C1 Cs3 I2 (space group R-3c)
functional: DFT-HSE06
calculated minimum vertical gap between the valence and conduction bands: 3.23 eV

Br6 Pb1 Rb2 (space group Fm-3m)
functional: r2SCAN+rVV10
distance to the convex hull: 32 meV atom⁻¹
cohesion energy: 2.77 eV atom⁻¹
theoretical density: 4.65 g/cm3
energy of formation including the spin-orbit interaction: -1.231 eV atom⁻¹

Ag1 Mg6 Sc3 (space group P2_1/m)
functional: DFT-r2SCAN
ρλ product along the least favorable axis: 29.2 ×10⁻¹⁶ Ω m²
charge-current spin polarization Pj: 1 %

In4 Ir6 Sc3 Zr1 (space group Pm)
functional: DFT-HSE06
average DOS within approximately ±0.4 eV of the Fermi level: 0.480 states/eV per atom

Sb1 Sc5 Se4 (space group C2/m)
functional: DFT-r2SCAN
modulus of elasticity in shear: 45 GPa
tensile modulus: 114 GPa

Na1 P1 Sn1 (space group P6_3mc)
functional: r2SCAN and r2SCAN+rVV10
largest component of the Pockels tensor: 2.15 pm/V
(n³r)_max: 37.1 pm/V
maximum electro-optic figure of merit n³r/ε (ε along the field): 3.50 pm/V

ordered V3Ga0.5Al0.5 (space group Amm2)
functional: DFT-r2SCAN
average partial charge on vanadium by Bader partitioning: 0.24 e
average partial charge on gallium by Bader partitioning: -1.07 e
average partial charge on aluminum by Bader partitioning: -0.35 e

Fe1 Ga2 Mn1 Ru4 (space group P4/mmm)
functional: DFT-r2SCAN
elastic stiffness constant C11: 422 GPa
elastic stiffness constant C12: 99.5 GPa
elastic stiffness constant C13: 172 GPa
elastic stiffness constant C33: 347 GPa
elastic stiffness constant C44: 157 GPa
elastic stiffness constant C66: 88.1 GPa

Co1 O4 P1 (space group Pca2_1)
functional: r2SCAN+U shifted to the HSE06 gap
index of refraction for a-polarized light (589 nm): 1.83
refractive index at 589 nm for light polarized along b: 1.85
refractive index nc at 589 nm: 1.87

Fe3 Ir1 Sc2 (space group P6_3/mmc)
functional: DFT-r2SCAN
Sc-site Vzz: 0.17 ×10²¹ V/m²
η of the EFG at Sc: 0.00
modulus of the scandium nuclear quadrupole coupling e²Qq/h: 0.919 MHz
highest zero-field quadrupole resonance frequency of the Sc nuclei: 0.197 MHz
Fe-site Vzz: -5.37 ×10²¹ V/m²
η of the EFG at Fe: 0.46

N1 Ti6 (space group P-31m)
functional: PET-MAD-S 1.6 (machine-learned potential)
cell volume per atom: 15.5 Å³/atom

N3 S2 Se1 Y6 (space group C2/m)
functional: DFT-r2SCAN
remark: metallic, and in good metals electrons carry most of the heat
B/G: 1.50
longitudinal sound velocity: 6.48 km s⁻¹
sound velocity vT (shear mode): 3.85 km s⁻¹
mean acoustic wave velocity: 4.26 km s⁻¹
Debye temperature TD: 483 K
glass limit of κ_lat: 1.1 W/(m·K)